Computed values

antiperovskite AlCY₃ was studied in r2SCAN meta-GGA, where its calculated band gap equals 0.00 eV.